Calculated properties

At the r2SCAN+SOC level, electrons in Sr2GeSe2S2 (Ama2) shows an absolute Seebeck coefficient S(T = 600 K) at doping level N = 1e+18 cm⁻³ of -507 μV K⁻¹, an absolute Seebeck coefficient S(T = 600 K) at doping level N = 1e+19 cm⁻³ of -311 μV K⁻¹ and an absolute Seebeck coefficient S(T = 600 K) at doping level N = 1e+20 cm⁻³ of -135 μV K⁻¹.
According to HSE06, KLiCu$_{2}$Cl$_{4}$ (I222) has a calculated bandgap energy of 3.5 eV.